PBEsol+DMFT predicts that Zr6MnSn2 (P-62m) (at 8 GPa) has a Sommerfeld coefficient of 26.649 mJ/(mol K²).

PBEsol+DMFT gives TaTiNb4Ge4 (tantalum titanium niobium germanide) (#83) (+2.25% equibiaxial strain in (110), other strain components zero) a Sommerfeld coefficient of 15.80 mJ/(mol K²).

PBEsol+DMFT gives the (100) surface of NiHfAs2 (P4/nmm) (3.8 Å film) a Sommerfeld coefficient of 12.092 mJ/(mol K²).

r2SCAN+rVV10 predicts that Cs2GeS4 (#12) has a CV at 50 K of 73.5 J/(mol K), a CV at 100 K of 113.4 J/(mol K), a CV at 200 K of 147.7 J/(mol K), a CV at 298 K of 160.3 J/(mol K), a CV at 600 K of 170.8 J/(mol K) and a CV at 1000 K of 172.9 J/(mol K).

r2SCAN meta-GGA gives Zr3Ti3SiAs2 (#189) a ΔE_hull of 0.0 meV/atom, an energy of cohesion of 5.66 eV/atom, a DOS(EF) of 0.33 per eV per atom, a γ_band of 7.02 mJ/(mol K²) and a theoretical density of 6.24 g cm⁻³.

r2SCAN meta-GGA gives Y3Sc7Ni4 (C2/m) a ΔE_hull of 89 meV/atom, an energy of cohesion of 4.42 eV/atom, a DOS(EF) of 0.74 per eV per atom, a γ_band of 24.5 mJ/(mol K²) and a theoretical density of 4.50 g cm⁻³.

r2SCAN meta-GGA predicts that HfZrIn2 (Cmmm) has a ΔE_hull of 3 meV/atom, an energy of cohesion of 4.56 eV/atom, a DOS(EF) of 0.55 per eV per atom, a γ_band of 5.24 mJ/(mol K²), a theoretical density of 9.58 g cm⁻³ and a DFT+SOC formation energy of -0.349 eV/atom.

r2SCAN meta-GGA gives the Mg-Ag-In compound MgAg2In (#194) a ΔE_hull of 27 meV/atom, an energy of cohesion of 2.59 eV/atom, a DOS(EF) of 0.27 per eV per atom, a γ_band of 2.52 mJ/(mol K²) and a theoretical density of 7.33 g cm⁻³.

r2SCAN+U+rVV10 predicts that CsMnI3 (cesium manganese iodide) (#194) has a CV at 50 K of 85.5 J/(mol K), a CV at 100 K of 111.0 J/(mol K), a CV at 200 K of 121.0 J/(mol K), a CV at 298 K of 123.0 J/(mol K), a CV at 600 K of 124.5 J/(mol K) and a CV at 1000 K of 124.5 J/(mol K).

r2SCAN meta-GGA predicts that the Y-Fe-Co-Al compound Y2FeCoAl4 (#38) has a ΔE_hull of 86 meV/atom, an energy of cohesion of 4.41 eV/atom, a DOS(EF) of 0.69 per eV per atom, a γ_band of 12.96 mJ/(mol K²) and a theoretical density of 4.60 g cm⁻³.

r2SCAN meta-GGA gives SrFe4Ge6 (strontium iron germanide) (#121) a ΔE_hull of 166 meV/atom, an energy of cohesion of 4.00 eV/atom, a DOS(EF) of 0.48 per eV per atom, a γ_band of 12.4 mJ/(mol K²) and a theoretical density of 6.91 g cm⁻³.

r2SCAN meta-GGA gives the Ba-Pd-Cu-In compound BaPdCuIn (#160) a ΔE_hull of 66 meV/atom, an energy of cohesion of 3.56 eV/atom, a DOS(EF) of 0.57 per eV per atom, a γ_band of 5.40 mJ/(mol K²) and a theoretical density of 6.80 g cm⁻³.

r2SCAN+DMFT at 600 K with a fixed double counting predicts that the Re-Fe-Al compound ReFe16Al34 (#87) (double counting: fixed, bands: r2scan, kelvin: 600) has a minimum of the magnetic-ion character at the VBM and at the CBM (DMFT, 0 if gapless or if the gap is set by a wide band) of 0.00 % and an electronic heat capacity coefficient by DMFT of 26 mJ/(mol K²).

r2SCAN+rVV10, harmonic, at constant volume gives AgCuIn2Te4 (silver copper indium telluride) (#121) (element: Cu) a Cv (r2SCAN, harmonic, T = 298 K) of 193.6 J/(mol K).

r2SCAN+U predicts that marinite Li2Mn(SO4)2 has a phonon entropy Sph(50 K) of 16 J/(mol K), a phonon entropy Sph(100 K) of 58 J/(mol K), a phonon entropy Sph(200 K) of 146 J/(mol K), a phonon entropy Sph(298 K) of 221 J/(mol K), a phonon entropy Sph(600 K) of 395 J/(mol K) and a phonon entropy Sph(1000 K) of 545 J/(mol K).

r2SCAN meta-GGA gives CuZr2Sb3 (copper zirconium antimonide) (#115) a lowest q = 0 optical phonon frequency ν_opt (minus sign if imaginary) of 67.36 cm^-1, an αV/3 (300 K) of 11.63 ppm/K, a mode-averaged Grüneisen parameter at T = 300 K of 1.848, a heat capacity at constant pressure (300 K) of 149.40 J/(mol K) and a 298.15 K entropy of 234.30 J/(mol K).

r2SCAN meta-GGA predicts that Sr2Rh4AuSn3 (P-4m2) has a ΔE_hull of 59 meV/atom, an energy of cohesion of 4.45 eV/atom, a DOS(EF) of 0.41 per eV per atom, a γ_band of 9.8 mJ/(mol K²), a theoretical density of 8.69 g cm⁻³ and a DFT+SOC formation energy of -0.590 eV/atom.

r2SCAN meta-GGA gives Zr2Pt3Au3 (R32) a ΔE_hull of 60 meV/atom, an energy of cohesion of 5.62 eV/atom, a DOS(EF) of 0.41 per eV per atom, a γ_band of 7.84 mJ/(mol K²), a theoretical density of 15.96 g cm⁻³ and a DFT+SOC formation energy of -0.775 eV/atom.

r2SCAN meta-GGA gives Li6Eu2P5 (lithium europium phosphide) (#139) a ΔE_hull of 0.0 meV/atom, an energy of cohesion of 3.34 eV/atom, a DOS(EF) of 0.28 per eV per atom, a γ_band of 8.5 mJ/(mol K²) and a theoretical density of 3.69 g cm⁻³.

PBEsol+DMFT gives Mo2PtSe6 (C2/m) a Sommerfeld coefficient of 2.970 mJ/(mol K²).

PBEsol+DMFT gives orthorhombic perovskite CaVO3(1 0 0) surface (5.3 Å thin film) a Sommerfeld coefficient of 6.480 mJ/(mol K²).

r2SCAN+rVV10 gives NbCl4 (niobium chloride) (#12) a CV at 50 K of 33.5 J/(mol K), a CV at 100 K of 69.5 J/(mol K), a CV at 200 K of 102.5 J/(mol K), a CV at 298 K of 113.5 J/(mol K), a CV at 600 K of 121.5 J/(mol K) and a CV at 1000 K of 123.5 J/(mol K). Measurements on it find a heat capacity of 28.64 cal/(mol K) (298 K).

r2SCAN meta-GGA gives the Nb-Cr-Ru compound Nb2Cr3Ru (#194) a ΔE_hull of 180 meV/atom, an energy of cohesion of 4.89 eV/atom, a DOS(EF) of 0.98 per eV per atom, a γ_band of 13.86 mJ/(mol K²) and a theoretical density of 8.44 g cm⁻³.

r2SCAN meta-GGA predicts that Y2CBi (#166) has a ΔE_hull of 67 meV/atom, an energy of cohesion of 5.26 eV/atom, a DOS(EF) of 0.28 per eV per atom, a γ_band of 2.64 mJ/(mol K²), a theoretical density of 7.26 g cm⁻³ and a DFT+SOC formation energy of -0.720 eV/atom.